Calculated properties

Compound & Space group & Functional & Remark & Ratio of bulk modulus to shear modulus & Longitudinal sound velocity [km s⁻¹] & Transverse sound velocity [km s⁻¹] & Debye sound velocity v$_{D}$ [km s⁻¹] & Debye temperature (Θ$_{D}$) [K] & Minimum lattice thermal conductivity [W/mK] \\
\hline
tetragonal RhPt$_{4}$Cu$_{3}$ & I4/mmm, No. 139 & r2SCAN & metallic, and in good metals electrons carry most of the heat & 2.84 & 4.57 & 2.23 & 2.51 & 312 & 0.88 \\